First-principles data

## tetragonal ScZr3Pd4Pt8 (#139), spin-orbit: if heavy
the bands' velocities (r2SCAN, with PBEsol's spin-orbit correction) results
Drude plasma energy at the r2SCAN level, with any correction for the spin-orbit interaction: 3.17 eV